DFT results

Task: estimate the GGA-PBEsol result for NiCuAg8 (Cmmm).
Answer: volume 15.5 Å3/atom

Task: estimate the vdW-DF3-opt2 result for AlCo3Mo2 (P4/mmm).
Answer: calculated bandgap energy 0.00 eV

Task: estimate the r2SCAN shifted to the HSE06 gap result for IrCs3F6 (C2/m).
Answer: photon energy at which the direct absorption coefficient reaches 1 μm⁻¹ 6.38 eV, calculated absorption onset relative to the band gap 1.70 eV, photon energy at which the direct absorption coefficient reaches 10 μm⁻¹ 8.76 eV, direct absorption coefficient at 589 nm 0.00 per μm and ideal solar cell efficiency for a 0.5 μm thick absorber with direct absorption only 0.0 %

Q: What does r2SCAN+rVV10 give for CrTeCl (P3m1)?
A: The E_hull is 14 meV per atom, the E_coh is 3.47 eV per atom, the crystallographic density D_x is 4.87 g/cm3 and the E_form (SOC) is -0.943 eV per atom.

Q: What does r2SCAN meta-GGA give for Al4ZnAu3La2 (P-4m2) (remark: metallic, and in good metals electrons carry most of the heat)?
A: The bulk modulus divided by modulus of rigidity is 2.19, the speed of sound (longitudinal) is 4.34 km s⁻¹, the sound velocity v_T (shear mode) is 2.31 km s⁻¹, the average elastic wave velocity v_m is 2.58 km s⁻¹, the Debye temperature is 281 K and the minimum lattice thermal conductivity is 0.66 W/m·K.

Task: estimate the PET-OMat-S (machine-learned potential) result for HfMnAu4 (C2/m) (+1.5% shear strain between [010] and [100]).
Answer: softest optical mode frequency at q = 0 (negative if unstable) 63.80 cm⁻¹

Q: What does r2SCAN meta-GGA give for Ni2HoGe2 (I4/mmm)?
A: The lightness (L*) is 69, the color parameter b* is -2 and the chroma (C*_ab) is 2.

Q: What does HSE06 hybrid DFT give for SnZrCa2N4 (P2/m)?
A: The clamped-ion dielectric permittivity ε(∞) is 6.94, the refractive index n is 2.63, the birefringence is 0.312, the electronic zero-frequency reflectivity R(0) is 0.202 and the optical polarizability is 16.8 Å³ per formula unit.

Task: estimate the r2SCAN+rVV10 result for I-phase MoCu2S4 (absolute temperature 300 K).
Answer: lattice thermal conductivity along the a axis within a single 100 nm grain 6.6 W/m·K, grain-interior phonon thermal conductivity parallel to b at 100 nm grain size 6.6 W/m·K and single-grain lattice thermal conductivity κ_l (c axis, 100 nm grain) 0.88 W/m·K

Task: estimate the optB86b-vdW+SOC result for HfMnFe6Al4 (C2/m) (remark: doubtful: it includes the strain energy of another functional's geometry).
Answer: formation energy referenced to the Cmmm phases of MnFe3Al2 and HfFe3Al2 19.15 meV per atom

Q: What does r2SCAN shifted to the HSE06 gap give for IrCaO4 (Pc)?
A: The calculated absorption onset relative to the band gap is 0.07 eV, the photon energy at which the direct absorption coefficient reaches 10 μm⁻¹ is 1.14 eV and the ideal solar cell efficiency for a 0.5 μm thick absorber with direct absorption only is 29.7 %.

Task: estimate the r2SCAN meta-GGA result for Zn2Co6CN (P4/mmm).
Answer: incompressibility 221 GPa

Task: estimate the r2SCAN shifted to the HSE06 gap result for Cd2MgAs2 (P-3m1).
Answer: refractive index in the long-wavelength limit 3.84, clamped-ion dielectric permittivity ε(∞) 14.7, real refractive index (589 nm) 4.49, long-wavelength birefringence 0.262, optical birefringence at 589 nm 0.375 and photon energy at which the direct absorption coefficient reaches 1 μm⁻¹ 0.68 eV

Q: What does HSE06 hybrid DFT give for Cu2GaS3 (Cc)?
A: The maximum local moment m_max is 0.22 Bohr magnetons and the magnetisation μ_0M is 0.09 T.

Q: What does r2SCAN meta-GGA give for Ni3IrV4 (R-3m) (under 3 GPa) (remark: doubtful)?
A: The electronic DOS in a window of about ±0.2 eV centered on the Fermi energy is 0.822 states/eV per atom, the spin polarization near the Fermi level is -23.96 % and the largest atomic spin magnetic moment is 1.342 Bohr magnetons.

Q: What does r2SCAN meta-GGA give for Au2Y6N (P2_1/c)?
A: The Y 4d PDOS at E_F (states/eV/Y atom) is 0.81, the Au 5d PDOS at E_F (states/eV/Au atom) is 0.062 and the N 2p PDOS at E_F (states/eV/N atom) is 0.053.